Calculated properties

1. Pt2S3Se (P2/m): HSE06+D3 volume of the conventional unit cell 231.3 Å³, number of atoms in the cell 12
2. Cd2HgZnSe4 (I-4): r²SCAN volume of the conventional unit cell (16 atoms) 437.3 Å³